With DFT (r2SCAN), we obtain for orthorhombic ZrAu3 in Pmmn, No. 59 a cell volume V (8 atoms) of 146.2 Å³ and a volume per atom of 18.28 Å³.
Calculations on KAuCl2 in P63/mmc with DFT (PBEsol) yield a unit cell volume of 301.1 Å³, a number of atoms in the cell of 8 and a volume per atom of 37.64 Å³.